DFT results

When monoclinic Pt10PdAu (#12) is calculated with GGA-PBEsol, the near-Fermi-level density of states (DOS, window half-width ≈ 0.4 eV) is 1.405 states/eV per atom, the G_VRH is 65.01 GPa, the modulus of elasticity (Hill average) is 180.6 GPa, the frequency of the highest optical mode at Γ in the computed cell is 206.6 cm^-1, the ΔE_mix vs. Cmmm Pt5Pd and Cmmm Pt5Au is 3.220 meV per atom and the νH is 0.389.

We ran DFT-LDA on cubic V2MoMn (#225) and found that its near-Fermi-level density of states (DOS, window half-width ≈ 0.4 eV) is 0.626 states/eV per atom.

We ran r2SCAN+SOC on orthorhombic TaNb2Au6Ga3 (#65) and found that its near-Fermi-level density of states (DOS, window half-width ≈ 0.4 eV) is 0.476 states/eV per atom.

We ran GGA-PBEsol on a neutral Sc vacancy (10-fold site) in Sc4Ir2In (R-3m) (49-atom cell) and found that its near-Fermi-level density of states (DOS, window half-width ≈ 0.4 eV) is 0.667 states/eV per atom.

When Y6AsBi3Sb2 (C2) (+3% uniaxial strain along [100], other dimensions held) is calculated with vdW-DF-C09, the near-Fermi-level density of states (DOS, window half-width ≈ 0.4 eV) is 0.175 states/eV per atom.

When neutral V_Ge (site 11 of 11) in triclinic ordered Sn0.0625Ge0.6875Si0.25 (#1) (32-atom cell) is calculated with WC, the near-Fermi-level density of states (DOS, window half-width ≈ 0.4 eV) is 0.188 states/eV per atom.

When Ge substituting for Bi in Cu4BiP10 (R3m) (1 in 4) is calculated with r2SCAN+SOC, the near-Fermi-level density of states (DOS, window half-width ≈ 0.4 eV) is 0.129 states/eV per atom.

We ran GFN1-xTB (tight binding) on trigonal Nb6SnS8 (#147) and found that its near-Fermi-level density of states (DOS, window half-width ≈ 0.4 eV) is 0.826 states/eV per atom.

When orthorhombic HfCuPb (#62) (+1% biaxial strain in the (100) plane) is calculated with WC, the near-Fermi-level density of states (DOS, window half-width ≈ 0.4 eV) is 0.533 states/eV per atom.

We ran HISS on orthorhombic ScCoBC (#25) (3 + 3 superlattice) and found that its near-Fermi-level density of states (DOS, window half-width ≈ 0.4 eV) is 0.270 states/eV per atom.

When tetragonal YRu4Si6 (#121) (-3% uniaxial strain along [110]) is calculated with GGA-PBEsol, the near-Fermi-level density of states (DOS, window half-width ≈ 0.4 eV) is 0.346 states/eV per atom, the elastic strain energy is 9.885 meV per atom and the stress along the uniaxial loading direction (positive for tension) is -6.755 GPa.

When tetragonal NbW (#141) is calculated with DFT-LDA, the near-Fermi-level density of states (DOS, window half-width ≈ 0.4 eV) is 0.712 states/eV per atom.

We ran AM05 on trigonal Ga3N2As (#156) (-2% biaxial strain in the (10-10) plane) and found that its near-Fermi-level density of states (DOS, window half-width ≈ 0.4 eV) is 0.085 states/eV per atom.

When neutral V_Ru in tetragonal LaRu2In2B (#123) (24-atom cell) is calculated with GGA-PBEsol, the near-Fermi-level density of states (DOS, window half-width ≈ 0.4 eV) is 0.515 states/eV per atom.

We ran optB88-vdW on Pd_Cu (site 1 of 4) in orthorhombic PtAg3Cu4 (#25) (25% Pd) and found that its near-Fermi-level density of states (DOS, window half-width ≈ 0.4 eV) is 0.362 states/eV per atom.

We ran rMS-RPBEl on CaCuO2 (P4/mmm) and found that its near-Fermi-level density of states (DOS, window half-width ≈ 0.4 eV) is 0.174 states/eV per atom.